Calculated properties

We ran HSE06 on tetragonal V₄Fe₂NiPtSn₄ (I-4, tetragonal) (on the lattice of Nb4Fe2NiPtSn4) and found that its calculated bandgap is 0.8 eV.
When monoclinic Pb₂TeO₅ (C2/c, monoclinic) is calculated with r2SCAN, the ε(0) is 26.
We ran PET-OMat-S (machine-learned potential) on cubic SrMg₂Y (Fm-3m, cubic) and found that its frequency of the lowest Γ-point optical mode (negative values denote imaginary frequencies) is 111.1 1/cm.
We ran r2SCAN+rVV10 on orthorhombic RbY₂AgS₄ (Cmcm, orthorhombic) and found that its density of states effective mass for electrons is 1.5 m_e, its effective density of states in the conduction band at 300 K is 4.4e+19 per cm³, its CB1–CB2 separation is 0.00 eV, its hole effective mass mp* is 0.88 m_e, its density of states effective mass of holes is 1.2 m_e and its valence-band effective DOS at 300 K is 3.3e+19 per cm³.
When monoclinic Ca₂Al (C2/m, monoclinic) is calculated with r2SCAN, the mean Bader basin volume V_Bader of Ca is 28.4 Å^3 and the mean Bader basin volume V_Bader of Al is 46.8 Å^3.
We ran r2SCAN on tetragonal Sc₂CoPt (P4/mmm, tetragonal) and found that its plasma frequency is 5.54 eV, its √⟨v_F²⟩ is 7.18 ×10⁵ m/s, its ρλ is 12.1 ×10⁻¹⁶ Ω m², its minimum plasma frequency is 4.75 eV, its maximum plasma frequency is 5.90 eV and its electrical resistivity times electron mean free path (ρ·λ) for transport along the best axis is 10.8 ×10⁻¹⁶ Ω m².
We ran r2SCAN on Pb2SeTe (Pmm2) (+2.4% uniaxial strain along [010], other dimensions held) and found that its frequency of the lowest Γ-point optical mode (negative values denote imaginary frequencies) is -59.72 1/cm.
When monoclinic SbNS₂F₆ (1 1 1) (C2/m, monoclinic) is calculated with r2SCAN+rVV10, the E_surf is 0.2 J/m^2.